{"compound": "SmPdIn", "space_group": "P-62m", "method": "r2SCAN", "SC gap with 4f magnetism ignored [meV]": 1.4, "superconducting gap spread without 4f moments [%]": 40, "London penetration length excluding 4f moments [nm]": 81, "ξ (no 4f moments) [nm]": 21, "Sommerfeld constant γ including the electron-phonon factor (1 + λ) [mJ/(K² mol of formula units)]": 19, "density of states at the Fermi level for both spins [per eV per atom]": 1.29}